Calculated properties

monoclinic CaMnZnP2 in P21/m / r2SCAN / conventional cell volume 192.5 Å³ / number of atoms in the cell 10